DFT results

T′-CuLa2O4
functional: DFT (PBEsol)
minimum optical phonon frequency ω_min at the Γ point (imaginary modes negative): 123.3 cm-1

GeSi5 in P3m1, external pressure of 1 GPa
functional: DFT (PBEsol)
minimum optical phonon frequency ω_min at the Γ point (imaginary modes negative): 82.87 cm-1
lattice thermal conductivity at 300 K, averaged over x, y and z: 59.83 W m⁻¹ K⁻¹
phonon thermal conductivity perpendicular to the c-axis at 300 K: 66.44 W m⁻¹ K⁻¹
κ_ph ∥ c at 300 K: 46.59 W m⁻¹ K⁻¹
average κ_L at 300 K (isotopically pure): 66.36 W m⁻¹ K⁻¹

HgIn2LaSi in I4mm
functional: PET-OMat-S (machine-learned potential)
minimum optical phonon frequency ω_min at the Γ point (imaginary modes negative): 41.87 cm-1

NaO8W2Y in I-4
functional: hybrid DFT (HSE06)
minimum optical phonon frequency ω_min at the Γ point (imaginary modes negative): 84.09 cm-1